DFT results

Crystal; Symmetry; Theory; Result; observed
LiBaP; #194; r²SCAN+rVV10; "effective mass of conduction electrons within the a–b plane 0.40 mₑ; electron m* (∥ c) 0.60 mₑ"; -
CaF2; Pnma; DFT-LDA; Debye temperature derived from elastic moduli 499.2 K; CaF2 (Fm-3m): Debye temperature 474 K (representative value)